DFT results

## trigonal HfZrCTe (space group P-3m1)
r2SCAN results
average QTAIM charge of Hf: 1.73 e
average QTAIM charge of Zr: 1.67 e
average QTAIM charge of C: -2.25 e
average QTAIM charge of Te: -1.16 e

## rhombohedral Sc8SbAs3Te4 (space group R-3m)
r2SCAN results
average QTAIM charge of Sc: 1.60 e
average QTAIM charge of Sb: -1.70 e
average QTAIM charge of As: -1.90 e
average QTAIM charge of Te: -1.35 e

## tetragonal zinc silicide Zn8Si (space group I4/mmm)
r2SCAN results
average QTAIM charge of Zn: 0.05 e
average QTAIM charge of Si: -0.44 e

## monoclinic barium calcium antimonide Ba3Ca2Sb4 (space group C2/m)
r²SCAN+rVV10 results
average QTAIM charge of Ba: 1.30 e
average QTAIM charge of Ca: 1.36 e
average QTAIM charge of Sb: -1.66 e

## orthorhombic Hf-Nb-Al compound HfNbAl (space group Imma)
r2SCAN results
average QTAIM charge of Hf: 1.08 e
average QTAIM charge of Nb: -0.63 e
average QTAIM charge of Al: -0.45 e

## cubic zinc sulfide ZnS2 (space group Pa-3)
r2SCAN results
average QTAIM charge of Zn: 1.02 e
average QTAIM charge of S: -0.51 e

## tetragonal Ba7AuSb2O2 (space group I4/mmm)
r²SCAN+rVV10 results
average QTAIM charge of Ba: 1.26 e
average QTAIM charge of Au: -2.06 e
average QTAIM charge of Sb: -1.90 e
average QTAIM charge of O: -1.48 e

## tetragonal Au-Sn-Bi compound AuSnBi2 (space group P4/nmm)
r²SCAN+rVV10 results
average QTAIM charge of Au: -0.82 e
average QTAIM charge of Sn: 0.73 e
average QTAIM charge of Bi: 0.05 e

## monoclinic potassium indium chromium bromide K2InCrBr6 (space group P2_1/c)
r²SCAN+U+rVV10 results
average QTAIM charge of K: 0.86 e
average QTAIM charge of In: 0.83 e
average QTAIM charge of Cr: 1.45 e
average QTAIM charge of Br: -0.67 e

## Nb2MoCu (space group P4/mmm)
r2SCAN results
average QTAIM charge of Nb: 0.71 e
average QTAIM charge of Mo: -0.57 e
average QTAIM charge of Cu: -0.85 e

## Sm2Ru3Sn5 (space group I-43m)
r2SCAN results
average QTAIM charge of Sm: 1.46 e
average QTAIM charge of Ru: -0.91 e
average QTAIM charge of Sn: -0.04 e

## Y16Mg3Rh4Al (space group R3m)
r2SCAN results
average QTAIM charge of Y: 1.03 e
average QTAIM charge of Mg: -0.64 e
average QTAIM charge of Rh: -2.77 e
average QTAIM charge of Al: -3.04 e

## NaPd3Ge2 (space group Imma)
r2SCAN results
average QTAIM charge of Na: 0.84 e
average QTAIM charge of Pd: -0.42 e
average QTAIM charge of Ge: 0.21 e

## tetragonal Mn-Ir-Al compound MnIr3Al2 (space group P4/mmm)
r2SCAN results
average QTAIM charge of Mn: 0.96 e
average QTAIM charge of Ir: -1.84 e
average QTAIM charge of Al: 2.28 e

## tetragonal calcium magnesium silver germanide CaMgAgGe2 (space group I-4m2)
r2SCAN results
average QTAIM charge of Ca: 1.42 e
average QTAIM charge of Mg: 1.56 e
average QTAIM charge of Ag: -0.56 e
average QTAIM charge of Ge: -1.21 e

## hexagonal barium gallium antimonide Ba5Ga5Sb (space group P-6m2)
r2SCAN results
average QTAIM charge of Ba: 1.10 e
average QTAIM charge of Ga: -0.71 e
average QTAIM charge of Sb: -1.94 e

## rhombohedral Mn-Au-Zn compound MnAu6Zn8 (space group R-3)
r2SCAN results
average QTAIM charge of Mn: 0.97 e
average QTAIM charge of Au: -0.87 e
average QTAIM charge of Zn: 0.53 e

## cubic Ba-Sr-Cu compound BaSr3Cu (space group Pm-3m)
r2SCAN results
average QTAIM charge of Ba: 0.37 e
average QTAIM charge of Sr: 0.66 e
average QTAIM charge of Cu: -2.35 e

## trigonal sodium silver tin chloride NaAgSnCl6 (space group P-31c)
r²SCAN+rVV10 results
average QTAIM charge of Na: 0.88 e
average QTAIM charge of Ag: 0.69 e
average QTAIM charge of Sn: 2.12 e
average QTAIM charge of Cl: -0.61 e

## orthorhombic potassium thallium fluoride KTl2F3 (space group Immm)
r2SCAN results
average QTAIM charge of K: 0.88 e
average QTAIM charge of Tl: 0.82 e
average QTAIM charge of F: -0.84 e

## monoclinic Sc-Pd-Au compound Sc2Pd2Au (space group C2/c)
r2SCAN results
average QTAIM charge of Sc: 1.63 e
average QTAIM charge of Pd: -1.00 e
average QTAIM charge of Au: -1.26 e

## trigonal K3As2Br6Cl3 (space group P-3m1)
r²SCAN+rVV10 results
average QTAIM charge of K: 0.89 e
average QTAIM charge of As: 1.13 e
average QTAIM charge of Br: -0.49 e
average QTAIM charge of Cl: -0.67 e

## trigonal lanthanum magnesium zinc silicide LaMgZn2Si2 (space group P-3m1)
r2SCAN results
average QTAIM charge of La: 1.43 e
average QTAIM charge of Mg: 1.59 e
average QTAIM charge of Zn: -0.26 e
average QTAIM charge of Si: -1.25 e

## monoclinic magnesium chromium tin chloride MgCrSnCl6 (space group Cc)
r²SCAN+U+rVV10 results
average QTAIM charge of Mg: 1.74 e
average QTAIM charge of Cr: 1.40 e
average QTAIM charge of Sn: 1.38 e
average QTAIM charge of Cl: -0.75 e

## C9H6Br3F6N3O4S2 (space group P-1)
r²SCAN+rVV10 results
average QTAIM charge of C: 0.67 e
average QTAIM charge of O: -1.37 e
average QTAIM charge of N: -1.43 e
average QTAIM charge of S: 3.30 e
average QTAIM charge of Br: 0.12 e

## trigonal Hf-Nb-Zn compound Hf3NbZn8 (space group P3m1)
r2SCAN results
average QTAIM charge of Hf: 1.16 e
average QTAIM charge of Nb: 0.49 e
average QTAIM charge of Zn: -0.49 e

## C14H16O2Pd (space group C2221)
r²SCAN+rVV10 results
average QTAIM charge of Pd: 0.45 e
average QTAIM charge of H: 0.06 e
average QTAIM charge of C: 0.07 e
average QTAIM charge of O: -1.23 e

## tetragonal BaLaCuCoO5 (space group P4mm)
r²SCAN+U results
average QTAIM charge of Ba: 1.59 e
average QTAIM charge of La: 2.13 e
average QTAIM charge of Cu: 1.10 e
average QTAIM charge of Co: 1.57 e
average QTAIM charge of O: -1.28 e

## Sc2TiO5 (space group Pnma)
r2SCAN results
average QTAIM charge of Sc: 2.12 e
average QTAIM charge of Ti: 2.33 e
average QTAIM charge of O: -1.31 e

## monoclinic U2CmO6 (space group Cc)
r²SCAN+U results
average QTAIM charge of U: 2.75 e
Bader partial charge averaged over Cm sites: 2.17 e
average QTAIM charge of O: -1.28 e

## rhombohedral rubidium terbium telluride RbTbTe2 (space group R-3m)
r²SCAN+rVV10 results
average QTAIM charge of Rb: 0.78 e
average QTAIM charge of Tb: 1.80 e
average QTAIM charge of Te: -1.29 e

## monoclinic palladium germanide Pd5Ge2 (space group C2/c)
r2SCAN results
average QTAIM charge of Pd: -0.20 e
average QTAIM charge of Ge: 0.50 e